[r2SCAN+D3(BJ)] HgS (space group P63/mmc): ρ_calc = 9.064 g/cc, mean nearest-neighbor separation = 2.774 Å, a = 3.857 Å, unit-cell parameter c = 6.615 Å, d_min(Hg–any atom) = 2.774 Å [experimental value: HgS (cinnabar, P3121): density = 8.187 g/cm³ (298 K, X-ray density)]
[r2SCAN+U] Ti3VO8 (space group #21): ρ_calc = 3.90 g/cc
[r2SCAN+U] CsTlCu2O2 (space group #59): ρ_calc = 6.11 g/cc, formation energy with respect to competing phases = 15 meV/atom
[r2SCAN+rVV10] glassy ZrO2-HfO2 (molar ratio 67:33) (remark: a learned potential made the glass): density d = 6.86 g/cc
[r²SCAN] Gd3ScO (space group #221): ρ_calc = 7.42 g/cc, formation energy with respect to competing phases = 116 meV/atom, E_coh per atom = 4.96 eV per atom, density of states at the Fermi level = 0.98 per eV per atom
[r2SCAN+U] LuCuO3 (space group #62): ρ_calc = 8.76 g/cc, formation energy with respect to competing phases = 72 meV/atom
[rev-vdW-DF2] alpha-MoO3: ρ_calc = 4.64 g/cc, formation energy with respect to competing phases = 26 meV/atom [experimental value: density = 4.696 g/cm³ (299 K)]
[r²SCAN] Hg4SSe2Te (space group #121): ρ_calc = 7.709 g/cc, mean nearest-neighbor separation = 2.671 Å, a = 6.230 Å, unit-cell parameter c = 24.86 Å
[r²SCAN] PuBe13 (space group #226): ρ_calc = 4.48 g/cc [experimental value: density = 4.357 g/cm³ (X-ray density)]
[r2SCAN+rVV10] amorphous Si62Al18P13Mg7 oxide (remark: a learned potential made the glass): volumetric mass density = 2.337 g/cc, elastic modulus (E) = 67.894 GPa, mean number of nearest neighbours around a cation = 4.044, average nearest-neighbor bond length = 1.662 Å, ΔE_f = -2.919 eV per atom
[r²SCAN] melt-quenched amorphous Mo51W49 (at.%) (remark: a learned potential made the glass): volumetric mass density = 14.179 g/cc, mean coordination number = 12.884, average nearest-neighbor bond length = 2.890 Å, ΔE_f = 0.374 eV per atom
[r²SCAN] MoTc2C2 (space group #194): ρ_calc = 9.61 g/cc, formation energy with respect to competing phases = 25 meV/atom, E_coh per atom = 6.77 eV per atom, density of states at the Fermi level = 0.34 per eV per atom
[r2SCAN+U] AgMnFeO4 (space group #10): ρ_calc = 5.11 g/cc, formation energy with respect to competing phases = 58 meV/atom
[r2SCAN+rVV10] Sn2(BF4)F3 (space group #62): ρ_calc = 4.15 g/cc, formation energy with respect to competing phases = -7 meV/atom, E_coh per atom = 4.68 eV per atom
[r²SCAN] Sc2NiZn (space group #123): ρ_calc = 5.218 g/cc, mean nearest-neighbor separation = 2.772 Å, a = 3.205 Å, unit-cell parameter c = 6.628 Å, average distance from the Zn site to its 12 nearest neighbors = 2.991 Å
[r²SCAN] Cu2ZnSnSe3S (space group #1): ρ_calc = 5.42 g/cc, formation energy with respect to competing phases = 16 meV/atom, E_coh per atom = 3.38 eV per atom